Within r2SCAN, Pd$_6$PtAg in P4/mmm is found to have a zz component of the Ag electric-field-gradient tensor in its principal axis system of 1.14 ×10²¹ V/m² and an electric field gradient asymmetry η at the silver nucleus of 0.00.
Cs$_2$MnSn$_3$O$_8$ in R3m was studied in r²SCAN+U, where its zz component of the Mn electric-field-gradient tensor in its principal axis system equals 5.54 ×10²¹ V/m², its electric field gradient asymmetry η at the manganese nucleus equals 0.00, its magnitude of C$_Q$(Mn) equals 44.2 MHz, its highest ν$_{NQR}$(Mn) equals 13.3 MHz, its zz component of the Sn electric-field-gradient tensor in its principal axis system equals 12.4 ×10²¹ V/m² and its electric field gradient asymmetry η at the tin nucleus equals 0.01.
Within r2SCAN, BaAuAl$_2$ in R3m is found to have a zz component of the Ba electric-field-gradient tensor in its principal axis system of -9.74 ×10²¹ V/m², an electric field gradient asymmetry η at the barium nucleus of 0.00, a magnitude of C$_Q$(Ba) of 55.6 MHz and a highest ν$_{NQR}$(Ba) of 27.8 MHz.
Na$_2$Pa$_2$ZrSe$_6$ in C2/m was studied in r²SCAN+rVV10, where its zz component of the Na electric-field-gradient tensor in its principal axis system equals -0.16 ×10²¹ V/m², its electric field gradient asymmetry η at the sodium nucleus equals 0.01, its magnitude of C$_Q$(Na) equals 0.393 MHz, its highest ν$_{NQR}$(Na) equals 0.197 MHz, its zz component of the Zr electric-field-gradient tensor in its principal axis system equals 2.35 ×10²¹ V/m² and its electric field gradient asymmetry η at the zirconium nucleus equals 0.74.
Within r2SCAN, ScIr$_4$Ga$_3$ in P4/mmm is found to have a zz component of the Sc electric-field-gradient tensor in its principal axis system of -0.55 ×10²¹ V/m², an electric field gradient asymmetry η at the scandium nucleus of 0.00, a magnitude of C$_Q$(Sc) of 2.95 MHz and a highest ν$_{NQR}$(Sc) of 0.632 MHz.
Within r²SCAN+U, CrSnIrO$_6$ in P4$_2$nm is found to have a zz component of the Cr electric-field-gradient tensor in its principal axis system of 2.02 ×10²¹ V/m², a magnitude of C$_Q$(Cr) of 7.32 MHz, a highest ν$_{NQR}$(Cr) of 3.70 MHz, a zz component of the Sn electric-field-gradient tensor in its principal axis system of 8.46 ×10²¹ V/m² and an electric field gradient asymmetry η at the tin nucleus of 0.28.
monoclinic SrTeS₂ in C2/c was studied in r²SCAN+rVV10, where its zz component of the S electric-field-gradient tensor in its principal axis system equals 21.6 ×10²¹ V/m², its electric field gradient asymmetry η at the sulfur nucleus equals 0.18, its magnitude of C$_Q$(S) equals 36.2 MHz and its highest ν$_{NQR}$(S) equals 18.2 MHz.
LaAuO$_2$ in P6$_3$/mmc was studied in r2SCAN, where its zz component of the La electric-field-gradient tensor in its principal axis system equals 27.2 ×10²¹ V/m², its electric field gradient asymmetry η at the lanthanum nucleus equals 0.00, its magnitude of C$_Q$(La) equals 136 MHz, its highest ν$_{NQR}$(La) equals 29.1 MHz, its zz component of the O electric-field-gradient tensor in its principal axis system equals 9.44 ×10²¹ V/m² and its electric field gradient asymmetry η at the oxygen nucleus equals 0.00.
NaAuI$_6$ in P$\bar{1}$ was studied in r²SCAN+rVV10, where its zz component of the Na electric-field-gradient tensor in its principal axis system equals 0.61 ×10²¹ V/m², its electric field gradient asymmetry η at the sodium nucleus equals 0.17, its magnitude of C$_Q$(Na) equals 1.53 MHz and its highest ν$_{NQR}$(Na) equals 0.767 MHz.
Within r2SCAN, Ca$_3$Mg$_2$ in P4/mbm is found to have a zz component of the Mg electric-field-gradient tensor in its principal axis system of 0.68 ×10²¹ V/m², an electric field gradient asymmetry η at the magnesium nucleus of 0.82, a magnitude of C$_Q$(Mg) of 3.29 MHz and a highest ν$_{NQR}$(Mg) of 0.897 MHz.
BaPt$_2$GaSi in P4/nmm was studied in r2SCAN, where its zz component of the Ba electric-field-gradient tensor in its principal axis system equals 3.26 ×10²¹ V/m², its electric field gradient asymmetry η at the barium nucleus equals 0.00, its magnitude of C$_Q$(Ba) equals 18.6 MHz, its highest ν$_{NQR}$(Ba) equals 9.30 MHz, its zz component of the Ga electric-field-gradient tensor in its principal axis system equals -1.48 ×10²¹ V/m² and its electric field gradient asymmetry η at the gallium nucleus equals 0.00.
Hf$_6$ZnGa in P4/mmm was studied in r2SCAN, where its zz component of the Zn electric-field-gradient tensor in its principal axis system equals 0.09 ×10²¹ V/m², its electric field gradient asymmetry η at the zinc nucleus equals 0.00, its magnitude of C$_Q$(Zn) equals 0.252 MHz, its highest ν$_{NQR}$(Zn) equals 0.075 MHz, its zz component of the Ga electric-field-gradient tensor in its principal axis system equals 0.06 ×10²¹ V/m² and its electric field gradient asymmetry η at the gallium nucleus equals 0.00.
Within r2SCAN, Sc$_2$Ni$_4$AlGe$_3$ in P$\bar{4}$m2 is found to have a zz component of the Sc electric-field-gradient tensor in its principal axis system of 2.01 ×10²¹ V/m², an electric field gradient asymmetry η at the scandium nucleus of 0.68, a magnitude of C$_Q$(Sc) of 10.7 MHz, a highest ν$_{NQR}$(Sc) of 2.17 MHz, a zz component of the Al electric-field-gradient tensor in its principal axis system of -1.60 ×10²¹ V/m² and an electric field gradient asymmetry η at the aluminum nucleus of 0.00.
Within r2SCAN, LuCuZrS$_4$ in Imma is found to have a zz component of the Lu electric-field-gradient tensor in its principal axis system of 4.19 ×10²¹ V/m², an electric field gradient asymmetry η at the lutetium nucleus of 0.48, a magnitude of C$_Q$(Lu) of 353 MHz, a highest ν$_{NQR}$(Lu) of 73.9 MHz, a zz component of the Cu electric-field-gradient tensor in its principal axis system of 0.75 ×10²¹ V/m² and an electric field gradient asymmetry η at the copper nucleus of 0.94.
K$_5$H$_3$Br$_2$ in C2/m was studied in r²SCAN+rVV10, where its zz component of the Br electric-field-gradient tensor in its principal axis system equals -0.72 ×10²¹ V/m², its electric field gradient asymmetry η at the bromine nucleus equals 0.87, its magnitude of C$_Q$(Br) equals 5.38 MHz and its highest ν$_{NQR}$(Br) equals 3.01 MHz.
Sr$_6$Rh$_2$Pt in P$\bar{3}$1m was studied in r2SCAN, where its zz component of the Sr electric-field-gradient tensor in its principal axis system equals 5.09 ×10²¹ V/m², its electric field gradient asymmetry η at the strontium nucleus equals 0.94, its magnitude of C$_Q$(Sr) equals 37.5 MHz, its highest ν$_{NQR}$(Sr) equals 5.79 MHz, its zz component of the Rh electric-field-gradient tensor in its principal axis system equals -0.27 ×10²¹ V/m² and its electric field gradient asymmetry η at the rhodium nucleus equals 0.00.
Li$_2$CdHfF$_8$ in I$\bar{4}$ was studied in r2SCAN, where its zz component of the Cd electric-field-gradient tensor in its principal axis system equals -0.57 ×10²¹ V/m², its electric field gradient asymmetry η at the cadmium nucleus equals 0.00, its zz component of the Hf electric-field-gradient tensor in its principal axis system equals -3.66 ×10²¹ V/m², its electric field gradient asymmetry η at the hafnium nucleus equals 0.00, its magnitude of C$_Q$(Hf) equals 298 MHz and its highest ν$_{NQR}$(Hf) equals 63.8 MHz.
Ba2YAlTe5 in Cmc21 was studied in r²SCAN+rVV10, where its zz component of the Y electric-field-gradient tensor in its principal axis system equals -1.32 ×10²¹ V/m², its electric field gradient asymmetry η at the yttrium nucleus equals 0.87, its zz component of the Al electric-field-gradient tensor in its principal axis system equals -1.32 ×10²¹ V/m², its electric field gradient asymmetry η at the aluminum nucleus equals 0.41, its magnitude of C$_Q$(Al) equals 4.69 MHz and its highest ν$_{NQR}$(Al) equals 1.36 MHz.
Within r2SCAN, Cu$_5$Si (pentacopper silicide) in Cm is found to have a zz component of the Si electric-field-gradient tensor in its principal axis system of 1.87 ×10²¹ V/m² and an electric field gradient asymmetry η at the silicon nucleus of 0.40.
HfZrPdAg in P4mm was studied in r2SCAN, where its zz component of the Hf electric-field-gradient tensor in its principal axis system equals 11.9 ×10²¹ V/m², its electric field gradient asymmetry η at the hafnium nucleus equals 0.00, its magnitude of C$_Q$(Hf) equals 971 MHz, its highest ν$_{NQR}$(Hf) equals 208 MHz, its zz component of the Zr electric-field-gradient tensor in its principal axis system equals 3.66 ×10²¹ V/m² and its electric field gradient asymmetry η at the zirconium nucleus equals 0.00.
(NH$_4$)$_2$ReF$_6$ in P$\bar{3}$m1 was studied in r²SCAN+rVV10, where its zz component of the N electric-field-gradient tensor in its principal axis system equals 0.28 ×10²¹ V/m², its electric field gradient asymmetry η at the nitrogen nucleus equals 0.00, its magnitude of C$_Q$(N) equals 0.141 MHz, its highest ν$_{NQR}$(N) equals 0.105 MHz, its zz component of the Re electric-field-gradient tensor in its principal axis system equals 4.10 ×10²¹ V/m² and its electric field gradient asymmetry η at the rhenium nucleus equals 0.00.
rhombohedral NaAc₂US₆ in R3 was studied in r²SCAN+rVV10, where its zz component of the Na electric-field-gradient tensor in its principal axis system equals 0.33 ×10²¹ V/m², its electric field gradient asymmetry η at the sodium nucleus equals 0.00, its magnitude of C$_Q$(Na) equals 0.824 MHz and its highest ν$_{NQR}$(Na) equals 0.412 MHz.
YPd5Ge in P4/mmm was studied in r2SCAN, where its zz component of the Y electric-field-gradient tensor in its principal axis system equals -2.06 ×10²¹ V/m², its electric field gradient asymmetry η at the yttrium nucleus equals 0.00, its zz component of the Ge electric-field-gradient tensor in its principal axis system equals 0.19 ×10²¹ V/m², its electric field gradient asymmetry η at the germanium nucleus equals 0.00, its magnitude of C$_Q$(Ge) equals 0.918 MHz and its highest ν$_{NQR}$(Ge) equals 0.153 MHz.
Within r²SCAN+rVV10, Fr2AgAsS4 in P-1 is found to have a zz component of the Ag electric-field-gradient tensor in its principal axis system of 9.77 ×10²¹ V/m², an electric field gradient asymmetry η at the silver nucleus of 0.47, a zz component of the As electric-field-gradient tensor in its principal axis system of -2.13 ×10²¹ V/m², an electric field gradient asymmetry η at the arsenic nucleus of 0.88, a magnitude of C$_Q$(As) of 16.0 MHz and a highest ν$_{NQR}$(As) of 8.98 MHz.
Within r2SCAN, CsLaP$_4$O$_{12}$ in P2$_1$ is found to have a zz component of the Cs electric-field-gradient tensor in its principal axis system of -4.98 ×10²¹ V/m², an electric field gradient asymmetry η at the cesium nucleus of 0.97, a magnitude of C$_Q$(Cs) of 0.413 MHz, a highest ν$_{NQR}$(Cs) of 0.080 MHz, a zz component of the La electric-field-gradient tensor in its principal axis system of -9.14 ×10²¹ V/m² and an electric field gradient asymmetry η at the lanthanum nucleus of 0.85.
Sc$_5$AsS$_5$ in C2/m was studied in r2SCAN, where its zz component of the As electric-field-gradient tensor in its principal axis system equals -1.06 ×10²¹ V/m², its electric field gradient asymmetry η at the arsenic nucleus equals 0.13, its magnitude of C$_Q$(As) equals 8.01 MHz and its highest ν$_{NQR}$(As) equals 4.01 MHz.
Within r2SCAN, SrCuTeF in P4/nmm is found to have a zz component of the Sr electric-field-gradient tensor in its principal axis system of 2.62 ×10²¹ V/m², an electric field gradient asymmetry η at the strontium nucleus of 0.00, a magnitude of C$_Q$(Sr) of 19.3 MHz, a highest ν$_{NQR}$(Sr) of 3.22 MHz, a zz component of the Cu electric-field-gradient tensor in its principal axis system of -0.44 ×10²¹ V/m² and an electric field gradient asymmetry η at the copper nucleus of 0.00.
Within r2SCAN, Sm$_2$AlGe$_3$ in Pnma is found to have a zz component of the Al electric-field-gradient tensor in its principal axis system of 0.90 ×10²¹ V/m², an electric field gradient asymmetry η at the aluminum nucleus of 0.15, a magnitude of C$_Q$(Al) of 3.18 MHz and a highest ν$_{NQR}$(Al) of 0.950 MHz.
BaCu2GeSe4 in I222 was studied in r²SCAN+rVV10, where its zz component of the Se electric-field-gradient tensor in its principal axis system equals 29.5 ×10²¹ V/m² and its electric field gradient asymmetry η at the selenium nucleus equals 0.53.
Y2Mg2Ag in I4/mmm was studied in r2SCAN, where its zz component of the Y electric-field-gradient tensor in its principal axis system equals -0.70 ×10²¹ V/m², its electric field gradient asymmetry η at the yttrium nucleus equals 0.00, its zz component of the Mg electric-field-gradient tensor in its principal axis system equals -0.41 ×10²¹ V/m², its electric field gradient asymmetry η at the magnesium nucleus equals 0.00, its magnitude of C$_Q$(Mg) equals 1.99 MHz and its highest ν$_{NQR}$(Mg) equals 0.598 MHz.
C$_2$H$_6$Br$_2$S in P2$_1$/c was studied in r²SCAN+rVV10, where its zz component of the S electric-field-gradient tensor in its principal axis system equals -14.7 ×10²¹ V/m², its electric field gradient asymmetry η at the sulfur nucleus equals 0.19, its magnitude of C$_Q$(S) equals 24.6 MHz and its highest ν$_{NQR}$(S) equals 12.4 MHz.
RbSO4F in P-1 was studied in r2SCAN, where its zz component of the Rb electric-field-gradient tensor in its principal axis system equals -2.02 ×10²¹ V/m², its electric field gradient asymmetry η at the rubidium nucleus equals 0.80, its magnitude of C$_Q$(Rb) equals 6.53 MHz, its highest ν$_{NQR}$(Rb) equals 3.60 MHz, its zz component of the S electric-field-gradient tensor in its principal axis system equals 7.78 ×10²¹ V/m² and its electric field gradient asymmetry η at the sulfur nucleus equals 0.02.